Computed values

- UAuSi (P-6m2): r2SCAN Fermi-level density of states 0.75 per eV per atom